First-principles data

1. Na4TeO5 (I4), -0.5% isotropic strain within the (110) plane: PET-OMAD-S (machine-learned potential) strain energy per atom 0.195 meV/atom, mean biaxial stress (tension positive) -0.489 GPa
2. AgCu2CaAs2 (P-3m1): DFT (r2SCAN) shortest Cu–As bond length 2.40 Å, shortest Cu–Ag bond length 2.76 Å, shortest Ca–As bond length 3.03 Å
3. PdTeCl2 (P-1): r2SCAN+rVV10 shortest Pd–Cl bond length 2.45 Å, shortest Te–Cl bond length 2.46 Å
4. USiS (P4/nmm): PBEsol+SOC DOS within ~0.2 eV of EF 1.670 states/eV per atom, largest local spin magnetic moment μ_spin 1.168 μB, maximum on-site orbital magnetic moment (absolute value) 1.489 μB
5. SnPd2Sc2 (R-3m): DFT (r2SCAN) E_form -0.85 eV atom⁻¹
6. a-Nb2O5/InAs: dielectric-dependent PBE0 (remark: a learned potential made the glass; this method failed its lab check) theoretical electronic band gap of the insulating layer 5.268 eV
7. B20 RuGe (P213): r2SCANh net spin moment 0.00 Bohr magnetons per atom
8. Sb2TeS2 (R-3m): HSE06+SOC a-axis Seebeck coefficient αa (undoped, T = 600 K) -502 uV/K, a-axis Seebeck coefficient αa (undoped, T = 900 K) -315 uV/K, intrinsic Seebeck coefficient along the c axis at 600 K 318 uV/K, intrinsic Seebeck coefficient along the c axis at 900 K 212 uV/K
9. SnMgAg2Se4 (I-4): r2SCAN+rVV10 conduction-band effective mass 0.13 mₑ
10. InMgBiCl6 (P-31c): r2SCAN+rVV10 compression modulus 20 GPa
11. AuK2As (Cmcm): DFT (r2SCAN) (remark: doubtful) static dielectric constant 11.7
12. FeLiF3 (P21/m): r2SCAN+U TN 6.0 K, T_MFA 12 K, spin-wave bandwidth 2.8 meV
13. Zn2Ag9Sr(101) slab (I41/amd): DFT (r2SCAN) E_vac − EF 3.58 eV
14. TmPr2Cs3S6 (C2/m): hybrid DFT (HSE06) (remark: 4f levels left out) theoretical smallest valence-to-conduction band separation at the same k-point 3.27 eV
15. hexagonal gallium monophosphide, at T = 600 K: DFT (r2SCAN) wavenumber below which vibrational modes carry 50% of the heat current 66 cm⁻¹, wavenumber below which vibrational modes carry 90% of the heat current 116 cm⁻¹
16. Sc3Pd4Al (I4/mmm): DFT (r2SCAN) average Bader volume of Sc 10.5 Å^3, average Bader volume of Pd 23.4 Å^3, average Bader volume of Al 10.6 Å^3